| formula | symmetry | method | average atomic basin volume of cesium from Bader analysis [Å^3] | average atomic basin volume of sodium from Bader analysis [Å^3] | average atomic basin volume of beryllium from Bader analysis [Å^3] | average atomic basin volume of fluorine from Bader analysis [Å^3] |
|---|---|---|---|---|---|---|
| Cs3NaBe2F8 | P-3m1 | DFT-r2SCAN | 33.2 | 8.4 | 1.3 | 16.1 |